{"formula": "Y2BiSbO6", "sg": "R3", "xc": "PET-OMAD-S+D3(BJ) (machine-learned potential)", "unit cell volume (hexagonal axes, 30 atoms) [Å³]": 442.1}